compound	symmetry	system	method	remark	result
URu2Zn20	Fd-3m	-	r²SCAN	-	states at the Fermi level 0.30 per eV per atom
C10H2F4O2Se	P-1, #2	-	PBEsol+D3(BJ)	-	energy of formation -0.33 eV per atom
arsenopyrite-type RuSbS	-	T/K = 600	r²SCAN	-	median free path (heat carriers) 68 nm; median speed (heat carriers) 3.3 km/s; median lifetime (heat carriers) 20 ps
2H-MoS2	P6_3/mmc, #194	Zn_{Mo} defect, 1 out of 18	vdW-DF2	doubtful: the moment doesn't fit the electron count, so bands are partly filled on this k-mesh	net spin moment of the cell 1.668 μB; largest spin moment on one atom 0.187 μB
GaScAg	P6_3/mmc, #194	-	r²SCAN	-	density 6.712 g/cm³; mean distance to the nearest neighbour 2.768 Å; lattice constant a 4.746 Å; lattice constant c 5.644 Å; mean distance from the Ag site to its 14 nearest neighbours 3.045 Å
Ni4Cu5	I4/mmm	-	r²SCAN	-	energy of formation 0.04 eV per atom
(NH4)4P4S8·2H2O	Pbam	-	r2SCAN+SOC	-	valence spin splitting 0.00 meV; valence spin splitting coefficient α 0.00 eV Å; conduction spin splitting 0.00 meV; conduction spin splitting coefficient α 0.00 eV Å
BaHf4P6O24	R-3, #148	T/K = 300	r²SCAN	-	isochoric heat capacity 1.86 MJ/(m³ K)
(100)-oriented Zn3Ti3N surface	Fd-3m, #227	terminated by a half-occupied layer of Ti, with Ti beneath	r²SCAN	-	mean surface energy 2.23 J/m²; mean tensile surface stress averaged over directions 0.2 N/m
TaAl2	Cmcm	-	r²SCAN	-	colour CIELAB (L*) 77; colour CIELAB (a*) -3; colour CIELAB (b*) 3; colour CIELAB (C*) 4
CrHfO5	P4/n	-	r2SCAN+rVV10	-	density 5.58 g/cm³; cohesive energy 6.09 eV/atom
ordered CdSe0.5Te0.5	P3m1, #156	+4.5% [0001]/[11-20] shear strain	HSE06	-	mean distance to the nearest neighbour 2.706 Å; shortest distance from Te to its first shell of neighbours 2.794 Å; longest distance from Te to its first shell of neighbours 2.847 Å
ThAgRbTeS2	Cmcm, #63	non-spin-polarized	r2SCAN+rVV10	-	energy of formation -1.46 eV per atom
ZnRbPS4	P2_1/m, #11	-	r2SCAN+rVV10	-	mean Bader charge (Rb) 0.85 e; mean Bader charge (Zn) 0.98 e; mean Bader charge (P) 1.56 e; mean Bader charge (S) -0.85 e
amorphous Al68Si32 oxynitride with 31% N	-	-	r2SCAN+rVV10	a learned potential made the glass	density 3.04 g/cm³
1T-HfS2	P-3m1	-	HSEsol	-	calculated smallest direct gap 2.750 eV